Computed values

compound, symmetry, system, functional, remark, result
URh3B, Pm-3m, -, DFT (r2SCAN), -, interband contribution to ε_2 at 3 eV 22; interband contribution to ε_2 at 5 eV 14
La2PdAu3Si4, "P-4m2, #115", -, DFT (r2SCAN), -, calculated band gap 0.00 eV
Y4MgS2, "Cmcm, #63", -, r2SCAN+rVV10, -, ρ × λ (worst axis) 54.9 ×10⁻¹⁶ Ω m²; transport spin polarisation 20 %
HoInSe2, "R-3m, #166", -, DFT (r2SCAN), -, ΔH_f -1.55 eV/atom
(001)-oriented Sb4Se3S3 surface, "Pmc21, #26", "top layer S, then Sb, from the bulk band edges", hybrid DFT (HSE06), -, E_vac − E_CBM 4.31 eV
BeZnSi2As4, "I-4, #82", "vacancy on the Si sublattice, site 2b at 0 0 0.5, in the growth that favours it most", r2SCAN with HSE06 band edges, further charges may be stable, formation energy at the VBM for charge state +2 1.72 eV; formation energy at the VBM for charge state +1 1.83 eV; formation energy at the VBM for charge state 0 2.13 eV; formation energy at the VBM for charge state -1 3.74 eV; formation energy at the VBM for charge state -2 4.70 eV; formation energy at the VBM for charge state -3 6.05 eV
AuFeI4, "I-4, #82", -, TASK, not the ground state, maximum local spin moment 3.842 μ_B
Hf2TiPt, P4/mmm, -, DFT (r2SCAN), -, Hf-5d N(E_F) per eV per Hf atom 0.59; Ti-3d N(E_F) per eV per Ti atom 0.43; Pt-5d N(E_F) per eV per Pt atom 0.20
ZrGe2O6, "C2/c, #15", "Sc-on-Zr substitution, 1 in 4", r2SCAN+D3(BJ), -, ΔE_sub 2.86 eV
"crystalline Zr3W gate electrode on a-Al2O3, with 4.5 interfacial O atoms per nm²", -, -, r2SCAN with HSE06 band edges, a learned potential made the glass; doubtful, φ_Bp 4.851 eV
Cs2RbHg3F12, C2, -, DFT (r2SCAN), -, energy above hull (E_hull) 23 meV/atom; cohesive energy (E_coh) 2.68 eV/atom; density ρ 5.57 g/cm^3; formation enthalpy with spin-orbit coupling -1.911 eV/atom
In2SnI2Cl2, "Immm, #71", -, r2SCAN + spin-orbit coupling, -, electronic band gap at the r2SCAN+SOC level 1.52 eV
Ca4LaMg5, "P4/mmm, #123", -, DFT (r2SCAN), -, spin polarization ratio at the Fermi level 4 %
SrGa5, "I4/mmm, #139", -, DFT (r2SCAN), -, interband contribution to ε_2 at 0.5 eV 23; interband contribution to ε_2 at 0.75 eV 25; interband contribution to ε_2 at 1 eV 30; interband contribution to ε_2 at 1.25 eV 37; interband contribution to ε_2 at 1.5 eV 31; interband contribution to ε_2 at 2 eV 25
Cr7Ge, "Pm-3, #200", -, DFT (r2SCAN), -, electronic density of states near the Fermi level (within about 0.2 eV) 0.759 states/eV per atom
CuAu-type NiPt, -, -, DFT (r2SCAN), -, Ni-projected spin moment magnitude from a calculation with spin-orbit coupling 0.93 μ_B; Pt-projected spin moment magnitude from a calculation with spin-orbit coupling 0.38 μ_B; net spin magnetisation including spin-orbit coupling 1.23 μB per formula unit
Y2RuIn3, "P63/mmc, #194", -, DFT (r2SCAN), -, Y-4d N(E_F) per eV per Y atom 0.73; Ru-4d N(E_F) per eV per Ru atom 0.63; In-5s N(E_F) per eV per In atom 0.034; In-5p N(E_F) per eV per In atom 0.24
K2ZrTaO6, "Fm-3m, #225", +0.75% biaxial strain in the (001) plane, DFT (PBEsol), -, electronic density of states near the Fermi level (within about 0.2 eV) 0.521 states/eV per atom; ΔE vs. the undeformed cell 1.694 meV/atom; average in-plane stress (tensile positive) 2.946 GPa
Fe2Al4Si5O18, Cccm, -, r2SCAN+U, has imaginary modes; without LO-TO splitting, top zone-centre optical mode 1187 1/cm
RbCrUO6, P21/c, -, hybrid DFT (HSE06), -, calculated band gap 3.51 eV
SrW4O12, Im-3m, "neutral O interstitial, 34-atom cell, from the pure elements", OFR2, doubtful: it includes the strain energy of another functional's geometry, energy of formation 4.07 eV
Au6Si, "P4/mmm, #123", "neutral vacancy on the Au sublattice (site 2 of 3), 28-atom cell, Si-rich", hybrid DFT (HSE06), doubtful: it includes the strain energy of another functional's geometry, energy of formation 0.58 eV
SrIn2O4, "Pnma, #62", +0.8% biaxial strain in the (001) plane, DFT (PBEsol), -, lowest Γ-point phonon frequency excluding acoustic modes (imaginary reported as negative) 66.87 1/cm; mean electronic dielectric constant ε_∞ 4.709; directionally averaged long-wavelength refractive index 2.170
Fe2PaTiO6, "P1, #1", -, r2SCAN+U, -, cell volume per atom 12.1 A^3/atom
SrMg3Si2, "C2/m, #12", -, HSE06 + spin-orbit coupling, -, intrinsic S at 300 K 12 uV/K; intrinsic S at 600 K 25 uV/K; intrinsic S at 900 K 39 uV/K
Nb2Ru5Al, Pmmm, -, DFT (PBEsol), -, electronic density of states near the Fermi level (within about 0.2 eV) 0.891 states/eV per atom
(010)-oriented LaCo5 surface, "Imma, #74", "top layer LaCo, then Co", DFT (r2SCAN), -, work function φ 2.75 eV
amorphous Ge/Zn-doped SnO2 (14 cation % Ge and 6 cation % Zn), -, -, r2SCAN+rVV10, a learned potential made the glass, mean Born charge of Ge 3.63 e; mean Born charge of O -2.03 e; mean Born charge of Sn 4.12 e; mean Born charge of Zn 2.28 e
HfTiS6, Pm, at 600 K, r2SCAN+rVV10, -, "κ_ph ∥ a 3.6 W/m-K; b-axis lattice thermal conductivity 6.8 W/m-K; κ_L,c 0.82 W/m-K"
Tb6Ni2Sn, "Immm, #71", -, DFT (r2SCAN), -, energy width ΔE of the hyperbolic window 0.00 eV; absorptive part ε_2 of the interband dielectric function averaged from 800 to 2500 nm 39
C9H11BO4, "P-1, #2", -, r2SCAN+rVV10, -, mean Bader charge on carbon atoms 0.19 e; mean Bader charge on hydrogen atoms 0.11 e; mean Bader charge on boron atoms 2.29 e; mean Bader charge on oxygen atoms -1.28 e
BaZnAlSi2, "I-4m2, #119", -, DFT (PBEsol), -, lowest Γ-point phonon frequency excluding acoustic modes (imaginary reported as negative) 102.2 1/cm; e-ph resistivity at 300 K (I ∥ ab) 40.08 uOhm cm; c-axis electron-phonon resistivity at 300 K 37.83 uOhm cm; electron-phonon coupling strength λ 0.830; average distance an electron travels between collisions at 300 K 5.144 nm